## orthorhombic AgO₆TaTe [Pna2₁, no. 33]
r²SCAN results
cell volume V: 469.4 Å³
number of formula units Z: 4

## theta-NTa [P6̄m2, no. 187]
PBE results
cell volume: 21.85 Å³
number of atoms in the cell: 2

## cubic Cu₂ErIn [Fm3̄m, no. 225]
r²SCAN results
unit cell volume (Z = 4): 279.4 Å³

## tetragonal As₄Ga₂MgSi [I4̄2m, no. 121]
r²SCAN results
cell volume V: 369.6 Å³
number of formula units Z: 2
volume per atom: 23.10 Å³

## rock salt NZr
CHGNet 0.3.0 (machine-learned potential) results
cell volume: 98.28 Å³
number of formula units Z: 4

## tetragonal In₇N₂P₅ [I4̄m2, no. 119]
PBEsol results
unit-cell volume: 620.5 Å³
number of formula units Z: 2

## rock salt GaTe
HSE06 results
cell volume (8 atoms): 201.1 Å³
volume per atom: 25.13 Å³

## orthorhombic Ge₅Si [Cmc2₁, no. 36]
r²SCAN results
unit-cell volume: 534.7 Å³
number of atoms in the cell: 24
volume per atom: 22.28 Å³

## orthorhombic O₆Si₂Zr [C222, no. 21]
PBE results
cell volume V: 313.8 Å³
number of formula units Z: 2

## Pd2GaAl3 [Fmm2]
PBEsol results
volume of the conventional unit cell: 383.6 Å³
number of atoms in the cell: 24
volume per atom: 15.98 Å³

## orthorhombic CsLaO₆Zr₂ [Pmc2₁, no. 26]
PBEsol results
unit cell volume (Z = 2): 286.2 Å³

## tetragonal GeO₄Si [I4₁md, no. 109]
HSE06 results
volume of the conventional unit cell (24 atoms): 204.2 Å³

## rhombohedral CrF₆Ru [R3̄, no. 148]
r2SCAN+U results
cell volume (hexagonal axes, Z = 3): 286.3 Å³
volume per atom: 11.93 Å³

## orthorhombic Co₃O₁₂P₃Sr [Imma, no. 74]
r2SCAN+U results
unit cell volume (Z = 4): 901.4 Å³

## HfTiS3Se [Cm]
HSE06+D3 results
volume of the conventional unit cell: 261.0 Å³
number of formula units Z: 2

## B2 CuZn
PBE results
cell volume (Z = 1): 26.20 Å³
volume per atom: 13.10 Å³

## tetragonal GePRh₂Y [I4mm, no. 107]
MACE-MPA-0 (machine-learned potential) results
cell volume V: 166.5 Å³
number of atoms in the cell: 10

## CsSnIO6 [Imma]
r²SCAN results
volume of the unit cell: 556.2 Å³
number of atoms in the cell: 36
volume per atom: 15.45 Å³

## monoclinic Cr₃Li₁₁O₁₈Ti₄ [C2/m, no. 12]
r2SCAN+U results
volume of the conventional unit cell: 632.9 Å³
number of atoms in the cell: 72

## Tl3BiSc2S6 [C2/m]
r²SCAN results
unit cell volume: 591.4 Å³
number of atoms in the cell: 24

## hexagonal GaNTi₂ [P6₃/mmc, no. 194]
r²SCAN results
unit cell volume: 103.1 Å³
number of atoms in the cell: 8

## PbS2 [P63mc]
rev-vdW-DF2 results
cell volume (Z = 2): 142.0 Å³

## TeMoSe6 [Pmm2]
PET-MAD-S 1.6 (machine-learned potential) results
unit cell volume (8 atoms): 269.1 Å³

## cubic OSnZn₃ [Pm3̄m, no. 221]
r²SCAN results
remark: doubtful
unit cell volume: 78.09 Å³
number of formula units Z: 1
volume per atom: 15.62 Å³

## MgCdTe2 [P-4m2]
MS0 results
cell volume: 275.1 Å³
number of atoms in the cell: 8

## monoclinic F₃Kr [P2₁/c, no. 14]
PET-MAD-S 1.6+D3(BJ) (machine-learned potential) results
conventional cell volume: 268.9 Å³
number of atoms in the cell: 16

## tetragonal Mo₆W [I4/mmm, no. 139]
r²SCAN results
cell volume V: 220.4 Å³
number of atoms in the cell: 14
volume per atom: 15.74 Å³

## KHBr2 [P4/mbm]
r2SCAN+rVV10 results
unit-cell volume: 217.5 Å³
number of formula units Z: 2
volume per atom: 27.19 Å³

## tetragonal FeNi [P4/nmm, no. 129]
PET-OMat-S (machine-learned potential) results
volume of the unit cell (Z = 2): 44.78 Å³

## monoclinic Co₄Ga₁₁Mn₉ [Cm, no. 8]
r²SCAN results
unit cell volume (Z = 4): 1327 Å³
volume per atom: 13.82 Å³

## MnVF7 [C2/m]
r2SCAN+U results
volume of the conventional unit cell: 508.3 Å³
number of formula units Z: 4

## monoclinic Bi₂O₇Zn₂ [C2/m, no. 12]
r²SCAN results
volume of the unit cell: 320.6 Å³
number of formula units Z: 2
volume per atom: 14.57 Å³